La₆PbTl (No. 225)
functional: r²SCAN
volume of the unit cell (32 atoms): 1054 Å³
volume per atom: 32.95 Å³

CsSe₂Y (No. 166)
functional: GGA-PBEsol
unit cell volume (hexagonal axes): 375.6 Å³
number of formula units Z: 3
volume per atom: 31.30 Å³

CuSO₄·H₂O (No. 2)
functional: r2SCAN+rVV10
cell volume: 172.4 Å³
number of atoms in the cell: 18

Pt (No. 194)
functional: r²SCAN
unit cell volume: 61.38 Å³
number of atoms in the cell: 4
volume per atom: 15.35 Å³

In2Mg (C2/m)
functional: SG4
cell volume V: 282.6 Å³
number of atoms in the cell: 12

P₄SnTl₂Zn (No. 121)
functional: GGA-PBEsol
conventional cell volume (Z = 2): 393.2 Å³
volume per atom: 24.58 Å³

Ir₃Zn₂ (No. 166)
functional: GGA-PBEsol
volume of the conventional unit cell (hexagonal axes, 15 atoms): 206.9 Å³

rock-salt HfN (No. 225)
functional: revTPSS
volume of the conventional unit cell: 91.78 Å³
number of atoms in the cell: 8

CoO₃Pr (No. 167)
functional: r2SCAN+U
volume of the unit cell (hexagonal axes, Z = 6): 329.4 Å³
volume per atom: 10.98 Å³

TiNb2Se6 (C2/m)
functional: r2SCAN+rVV10
unit cell volume (Z = 2): 396.2 Å³

MoTaW₅ (No. 42)
functional: MACE-MPA-0 (machine-learned potential)
unit cell volume (28 atoms): 456.2 Å³

GeTiO3 (R-3)
functional: HSE
remark: doubtful: it relaxed to a cell whose proportions differ from the given one's by over 8%
cell volume V (hexagonal axes, Z = 6): 471.5 Å³
volume per atom: 15.72 Å³

CaClSb (No. 69)
functional: PET-MAD-S 1.6 (machine-learned potential)
volume of the unit cell (24 atoms): 654.2 Å³

Ni₅Se₈Zn (No. 216)
functional: r²SCAN
conventional cell volume: 1038 Å³
number of formula units Z: 4

Fe4Co8GaSi3 (Pm-3m)
functional: r²SCAN
conventional cell volume (16 atoms): 177.1 Å³

KCN5O2 (Cc)
functional: SevenNet-0 (machine-learned potential)
volume of the unit cell (Z = 4): 568.0 Å³

Al₄Co₄Dy₃ (No. 217)
functional: GGA-PBE
unit-cell volume: 387.4 Å³
number of formula units Z: 2

As₂F₁₂Rb₂Si (No. 148)
functional: r²SCAN
unit cell volume (hexagonal axes): 916.5 Å³
number of formula units Z: 3
volume per atom: 17.97 Å³

Al₈HfZr₃ (No. 156)
functional: MACE-MPA-0 (machine-learned potential)
unit cell volume: 211.5 Å³
number of formula units Z: 1
volume per atom: 17.63 Å³

InS₂Sc (No. 166)
functional: LDA
volume of the conventional unit cell (hexagonal axes, 12 atoms): 248.9 Å³

AgCl₂Cu (No. 123)
functional: GGA-PBE
volume of the unit cell (4 atoms): 78.91 Å³

langasite-type Ca₃Ga₃O₁₄Si₂Ta
functional: r2SCAN+rVV10
unit-cell volume: 279.9 Å³
number of atoms in the cell: 23

C₁₈H₁₆O₄S₂ (No. 14)
functional: rVV10
conventional cell volume: 786.2 Å³
number of formula units Z: 2

BaIn₂Te₄ (No. 97)
functional: r²SCAN
volume of the conventional unit cell (14 atoms): 540.5 Å³